Calculated properties

compound, space group, system, theory, result, experiment
Li₈SnPbO₈, "Amm2, No. 38", -, GW (G0W0@HSE06), computed smallest valence-to-conduction band gap at the same k-point 4.716 eV, -
SrSe, "R3m, No. 160", -, HSE, computed smallest valence-to-conduction band gap at the same k-point 3.489 eV, "SrSe (phase not stated): smallest direct gap = 4.47 eV (2 K, at X)"
ordered MgS₀.₂₅Se₀.₇₅, "Amm2, No. 38", under biaxial strain of +1.2% in the (001) plane, DD-r²SCANH, computed smallest valence-to-conduction band gap at the same k-point 4.465 eV, -
ferroelectric LiTaO3, R3c, -0.8% biaxial strain in the (10-10) plane, SCAN0, computed smallest valence-to-conduction band gap at the same k-point 6.457 eV, unstrained LiTaO3 (R3c): smallest direct gap = 4.9 eV (298 K)
CaC₄O₄, "I4₁/amd, No. 141", -, HSE, computed smallest valence-to-conduction band gap at the same k-point 5.512 eV, -
Zn₄S₂SeTe, "Pm, No. 6", -, evGW0@r²SCAN, computed smallest valence-to-conduction band gap at the same k-point 2.060 eV, -
C10H16O5, P1, at 1 GPa, RS-DDH, computed smallest valence-to-conduction band gap at the same k-point 9.365 eV, -
HfZr₂TiO₈, "I4̄2m, No. 121", -, HSE, computed smallest valence-to-conduction band gap at the same k-point 5.397 eV, -
AlGaS2Te, Pmm2, -, SCAN0, computed smallest valence-to-conduction band gap at the same k-point 4.199 eV, -
GaAl₄P₂As₃, "R3m, No. 160", -, HSE, computed smallest valence-to-conduction band gap at the same k-point 2.518 eV, -
As₅P, -, 2D slab, HSE, computed smallest valence-to-conduction band gap at the same k-point 0.837 eV, -
ScWN₃, "R3c, No. 161", -, HSE, computed smallest valence-to-conduction band gap at the same k-point 2.551 eV, -
Zn4Pb3Se3Te4, R3m, on the lattice of Zn4Hg3Se3Te4, HSE, computed smallest valence-to-conduction band gap at the same k-point 1.296 eV, -
Mg6Zn3HgS2Te8, Cm, -2% biaxial strain in the (100) plane, DD-r²SCANH+SOC, computed smallest valence-to-conduction band gap at the same k-point 1.269 eV, -
LiAlTe₂O₈, "C2/m, No. 12", -, r²SCANh, computed smallest valence-to-conduction band gap at the same k-point 2.991 eV, -
InAl₃AsPSb₂, "I2₁2₁2₁, No. 24", constrained to the InGa₃AsPSb₂ lattice, evGW0@r²SCAN, computed smallest valence-to-conduction band gap at the same k-point 1.726 eV, -
Mg₃Cd₂ZnS₆, "P3m1, No. 156", -, HSE, computed smallest valence-to-conduction band gap at the same k-point 2.819 eV; hole effective mass mh* harmonically averaged over directions 0.646 m₀, -
ScGaAl₂N₄, "Cmmm, No. 65", +2% biaxial (100) strain at constant perpendicular cell length, B3PW91, computed smallest valence-to-conduction band gap at the same k-point 3.899 eV, -
chalcopyrite CdSiAs₂, "I4̄2d, No. 122", -2.25% biaxial (100) strain at constant perpendicular cell length, revM06, computed smallest valence-to-conduction band gap at the same k-point 2.882 eV, "unstrained CdSiAs2 (chalcopyrite, I-42d): band gap = 1.51 eV"
chalcopyrite MgGeP₂, -, at 1.5 GPa, HSE, computed smallest valence-to-conduction band gap at the same k-point 2.067 eV, "MgGeP2 (sphalerite, F-43m) at ambient pressure: band gap = 2.0 eV"
C10H4Cl2N4S4, P21/c, -, HSE06+D3, computed smallest valence-to-conduction band gap at the same k-point 2.288 eV, -
Ti₂N₂O, "I4/mmm, No. 139", constrained to the Zr₂N₂O lattice, DD-r²SCANH, computed smallest valence-to-conduction band gap at the same k-point 2.202 eV, -
BaSr₅SPo₃Te₂, "Cm, No. 8", -, GAM, computed smallest valence-to-conduction band gap at the same k-point 1.721 eV, -
GeSbSe₃, "R3̄, No. 148", "ε_[11̄00] = +0.5%, uniaxial", sX-LDA, computed smallest valence-to-conduction band gap at the same k-point 0.361 eV, -